DFT results

cubic lithium zinc antimonide by G0W0 from r²SCAN (with r²SCAN's spin-orbit coupling added) -> calculated lowest direct energy gap at the G0W0 level including spin–orbit interaction 1.48 eV, calculated G₀W₀+SOC gap difference Eg(direct) − Eg(fundamental) 0.46 eV
Mn3Fe [#71] by r2SCAN -> zz component of the Fe electric-field-gradient tensor in its principal axis system -1.98 ×10²¹ V/m², ηQ(Fe) 0.38
P42/mnm ZnF2(100) on Ia-3 Pr2O3(110) by r²SCAN+rVV10 with HSE06 band edges (remark: 4f levels left out) -> valence-band offset (ZnF2 minus Pr2O3) -1.99 eV, conduction-band offset (ZnF2 minus Pr2O3) -0.88 eV
silica [#33] by HSE06 -> calculated energy band gap 7.6 eV; vs experiment: SiO2 (quartz, P3121): band gap = 9.0 eV (approximate)
PdTeSe [#156] by optB86b-vdW -> energy barrier for interlayer sliding 17.58 meV/Å^2, sliding energy barrier (higher value if there are two interlayer gaps) 17.58 meV/Å^2
VRh3 [#221], (111) biaxial strain, ε = +1.6% by WC -> DOS within ~0.2 eV of EF 0.630 states/eV per atom, avg. Fermi velocity vF 4.657 10⁵ m/s
Li3V2(HPO4)2(PO4)2 [#1] by r²SCAN+U -> 300 K effective density of valence-band states NV 5.2e+20 cm^-3, energy separation to the next valence band of the same spin 0.03 eV, energy separation between the spin-up and spin-down valence-band maxima 1.67 eV
Y2Zn3 [#63] by r2SCAN (remark: metallic, and in good metals electrons carry most of the heat) -> B/G 1.78, longitudinal acoustic velocity 4.55 km s⁻¹, transverse sound velocity 2.58 km s⁻¹, mean acoustic wave velocity 2.87 km s⁻¹, θD 307 K, minimum lattice thermal conductivity 0.70 W m⁻¹ K⁻¹